DFT results

r2SCAN+U predicts that LiCoFeF6 [P321] has a total moment μ_tot of 6.00 μB per formula unit. r²SCAN gives ZrNi3H4 [#186] a net magnetic moment of 0.00 μB/formula unit. GGA-PBEsol gives VAu [#129] a total magnetic moment per formula unit of 0.42 μB. GGA-PBE gives Fe5Ni [#164] a magnetic moment per formula unit of 13.42 μB. r²SCAN predicts that BaAgPb [P63/mmc] has a total spin moment per formula unit of 0.64 μB. PBEsol+SOC predicts that NbVAu10 [#12] (remark: not the ground state; doubtful: the run may have ended in a false, metastable or unconverged electronic or spin state) has a magnetic moment of 2.93 μB per formula unit. r2SCAN+rVV10 gives NiTaTe [#11] a net moment of 0.00 μB/formula unit. GGA-PBEsol gives MnCo4In5 [#123] (remark: another spin order may be lower) a total magnetic moment per formula unit of 2.52 μB. r²SCAN predicts that Mn2Ni3Zn [#123] has a magnetic moment of 9.88 μB/formula unit. r²SCAN gives Fe2Co3Sb4 [Cm] (remark: another spin order may be lower) a net moment of 7.56 μB/formula unit. PBEsol+SOC gives RhCo8 [#139] a total spin moment per formula unit of 13.65 μB. GGA-PBE gives α-Li3BN2 a net moment of 0.00 μB/formula unit.